Compound & Space group & Functional & Result \\
\hline
ScSeF & Cmcm, orthorhombic & the study of doping limits (r²SCAN, against HSE06's band edges) & n-type doping limit below the conduction-band bottom -0.17 eV; p-type doping limit above the valence-band top 0.28 eV \\
Ga7AlP8 & F-43m & the study of doping limits (r²SCAN, against HSE06's band edges) & n-type doping limit below the conduction-band bottom -0.17 eV; p-type doping limit above the valence-band top -0.44 eV \\
Y3NbO7 & C2221 & the study of doping limits (r²SCAN, against HSE06's band edges) & n-type doping limit below the conduction-band bottom 0.61 eV; p-type doping limit above the valence-band top 1.53 eV \\
Cs3OCl & Pnma, orthorhombic & the study of doping limits (r²SCAN+rVV10, against HSE06's band edges) & n-type doping limit below the conduction-band bottom 0.07 eV \\
HoSbO4 & P-1, triclinic & the study of doping limits (r²SCAN, against HSE06's band edges) & n-type doping limit below the conduction-band bottom -0.01 eV; p-type doping limit above the valence-band top 1.64 eV \\
KInBr3 & P-3, trigonal & the study of doping limits (r²SCAN+rVV10, against HSE06's band edges) & n-type doping limit below the conduction-band bottom 0.66 eV \\
wurtz-stannite Cu2MgSiS4 & - & the study of doping limits (r²SCAN, against HSE06's band edges) & n-type doping limit below the conduction-band bottom 1.94 eV; p-type doping limit above the valence-band top 0.21 eV; lower doping limit 0.21 eV \\
Cu2Al2Te3S & C2, monoclinic & the study of doping limits (r²SCAN+rVV10, against HSE06's band edges) & n-type doping limit below the conduction-band bottom 1.15 eV; p-type doping limit above the valence-band top -0.15 eV; lower doping limit -0.15 eV \\